Simulation summary

Ba4Zn2Ga [R-3m] by r2SCAN meta-GGA => maximum ρλ over the transport axes 37.9 ×10⁻¹⁶ Ω m², current spin polarisation P -11 %
Sc3SbS [C2/c] by r2SCAN meta-GGA => maximum ρλ over the transport axes 39.3 ×10⁻¹⁶ Ω m²
LaRuRhP2 [I-4m2] by r2SCAN meta-GGA => maximum ρλ over the transport axes 20.4 ×10⁻¹⁶ Ω m²
Mn2Au3Al [Cmmm] by r2SCAN meta-GGA => maximum ρλ over the transport axes 18.8 ×10⁻¹⁶ Ω m²
La3Co13B2 [P6/mmm] by r2SCAN meta-GGA => maximum ρλ over the transport axes 19.0 ×10⁻¹⁶ Ω m², current spin polarisation P 50 %
Sc3NiRh2Ga3 [P-62m] by r2SCAN meta-GGA => maximum ρλ over the transport axes 19.5 ×10⁻¹⁶ Ω m²
Y2Pd9Ag [P4/mmm] by r2SCAN meta-GGA => maximum ρλ over the transport axes 17.1 ×10⁻¹⁶ Ω m²
HoCoIn5 [P4/mmm] by r2SCAN meta-GGA => maximum ρλ over the transport axes 28.8 ×10⁻¹⁶ Ω m²